* Cu₃KSe₂ [P-3m1]: DFT (r2SCAN) clamped-ion permittivity ε_∞ computed with the r2SCAN functional 5.96
* bismuth sesquioxide (Bi₂O₃) [P6₂]: DFT (r2SCAN) clamped-ion permittivity ε_∞ computed with the r2SCAN functional 4.35
* Ba₂O₅Sc₂ [Pbam]: DFT (r2SCAN) clamped-ion permittivity ε_∞ computed with the r2SCAN functional 4.10
* Al₂N₄SiZn [Cm]: DFT (r2SCAN) clamped-ion permittivity ε_∞ computed with the r2SCAN functional 4.53